Calculated properties

DFT-r2SCAN run on Co₃IrSi₂ [No. 26] finished: average volume per atom = 11.4 Å³/atom
r2SCAN+U run on lanthanum chromium borate [No. 155] finished: net spin moment = 0.45 μB/atom